First-principles data

At the r2SCAN+rVV10 level, Sr₂GeSbAs [#11] shows a minimum Ge–As interatomic distance of 2.41 Å, a minimum Ge–Sb interatomic distance of 2.78 Å and a minimum Sr–As interatomic distance of 2.97 Å.
According to r2SCAN meta-GGA, Cu2Au5Ga [I4/mmm] has a shortest Au–Au distance of 2.80 Å, a minimum Au–Ga interatomic distance of 2.80 Å and a minimum Cu–Au interatomic distance of 2.80 Å.
At the r2SCAN+rVV10 level, La₂Te₃ [#167] shows a minimum La–Te interatomic distance of 3.19 Å.
At the r2SCAN meta-GGA level, Ca₂MgRh₃As₄ [#115] shows a minimum Rh–As interatomic distance of 2.44 Å, a minimum Mg–As interatomic distance of 2.62 Å and a minimum Ca–As interatomic distance of 3.24 Å.
According to r2SCAN+rVV10, C₁₈H₁₂AuS₁₂ [#2] has a minimum C–H interatomic distance of 1.09 Å, a shortest C–C distance of 1.34 Å, a minimum C–S interatomic distance of 1.73 Å and a minimum Au–S interatomic distance of 2.36 Å.
At the r2SCAN meta-GGA level, Pt₇Ag₄ [#12] shows a shortest Ag–Ag distance of 2.73 Å and a shortest Pt–Pt distance of 2.74 Å.
At the r2SCAN meta-GGA level, Cr₂Co₅Ir [#38] shows a shortest Co–Co distance of 2.47 Å, a minimum Co–Ir interatomic distance of 2.51 Å and a minimum Cr–Co interatomic distance of 2.51 Å.
At the r2SCAN meta-GGA level, CaZr₂F₁₀ [#15] shows a minimum Zr–F interatomic distance of 1.99 Å and a minimum Ca–F interatomic distance of 2.26 Å.
According to r2SCAN meta-GGA, Ti₆PdPt [#200] has a shortest Ti–Ti distance of 2.51 Å, a minimum Ti–Pd interatomic distance of 2.82 Å and a minimum Ti–Pt interatomic distance of 2.82 Å.
At the r2SCAN+rVV10 level, CsLu5Se8 [C2/m] shows a minimum Lu–Se interatomic distance of 2.71 Å and a minimum Cs–Se interatomic distance of 3.75 Å.
According to r2SCAN meta-GGA, BaPd2Al2 [I4/mmm] has a minimum Pd–Al interatomic distance of 2.53 Å and a minimum Ba–Pd interatomic distance of 3.43 Å.
According to r2SCAN meta-GGA, VCrMnIr [F-43m] has a minimum Cr–Mn interatomic distance of 2.61 Å, a minimum V–Cr interatomic distance of 2.61 Å and a minimum V–Ir interatomic distance of 2.61 Å.
At the r2SCAN meta-GGA level, AgZn₁₁Ga₁₇ [#8] shows a shortest Ga–Ga distance of 2.56 Å, a minimum Zn–Ga interatomic distance of 2.56 Å, a minimum Ag–Ga interatomic distance of 2.61 Å and a shortest Zn–Zn distance of 2.64 Å.
At the r2SCAN meta-GGA level, W₇Mo₅ [#12] shows a shortest Mo–Mo distance of 2.74 Å and a minimum W–Mo interatomic distance of 2.74 Å.
At the r2SCAN meta-GGA level, Ti₈CN₄ [#115] shows a minimum Ti–N interatomic distance of 2.00 Å and a minimum Ti–C interatomic distance of 2.10 Å.
At the r2SCAN+U level, Ca₂FePdO₆ [#12] shows a minimum Fe–O interatomic distance of 1.93 Å, a minimum Pd–O interatomic distance of 1.99 Å and a minimum Ca–O interatomic distance of 2.29 Å.